First-principles data

Q: What does r2SCAN give for tetragonal AuF6Li2 (P4_2/mnm, tetragonal)?
A: The total magnetic moment is 0.00 μB per formula unit.

Task: estimate the r2SCAN+rVV10 result for SrCa5Ge2Se4S4 (Cm).
Answer: magnetic moment per formula unit 0.00 μB

Q: What does HSE12 give for MnFeAuC (P2/m) (remark: another spin order may be lower)?
A: The net magnetic moment is 7.02 μB per formula unit.

Task: estimate the r2SCAN result for rhombohedral AlIrO3 (R3m, rhombohedral).
Answer: total spin moment 0.00 μB per formula unit

Task: estimate the r2SCAN result for orthorhombic B4MnMoV2 (Pmm2, orthorhombic).
Answer: net magnetic moment 0.00 μB per formula unit

Task: estimate the r2SCAN result for ilmenite-type MnNiO3 (R-3) (remark: not the ground state).
Answer: magnetic moment 5.0 μB per formula unit

Task: estimate the r2SCAN result for tetragonal Fe9Si4Ti3 (P4/mmm, tetragonal).
Answer: total magnetic moment 4.02 μB per formula unit

Q: What does r2SCAN+rVV10 give for spinel CuS4Zr2?
A: The net magnetic moment is 0.00 μB per formula unit.

Task: estimate the r2SCAN result for monoclinic Co8FePt3 (P2/m, monoclinic) (remark: another spin order may be lower).
Answer: net moment per formula unit 19.53 μB

Q: What does LDA give for cubic MnRh (Pm-3m, cubic) (remark: other calculations of this phase find no net moment)?
A: The net magnetic moment is 3.96 μB per formula unit.

Q: What does r2SCAN give for trigonal BaCrF6Na (P-31c, trigonal) (remark: another spin order may be lower)?
A: The total spin moment is 3.00 μB per formula unit.

Q: What does r2SCAN+rVV10 give for orthorhombic Ca2O4RbSc (Cmmm, orthorhombic)?
A: The total magnetic moment is 0.00 μB per formula unit.